crystal	symmetry	functional	result
K2TaNbO6	Amm2, no. 38	DFT-HSE06	unit-cell volume (20 atoms) 256.4 Å³
Dy2O2(SO4) (dysprosium oxysulfate)	C2/c, no. 15	DFT-r2SCAN	unit-cell volume (Z = 4) 420.5 Å³
Sr2SeF2	I4/mmm, no. 139	DFT-r2SCAN	unit-cell volume 206.1 Å³; number of atoms in the cell 10
NbVC2	P63/mmc, no. 194	DFT-r2SCAN	unit-cell volume (8 atoms) 80.72 Å³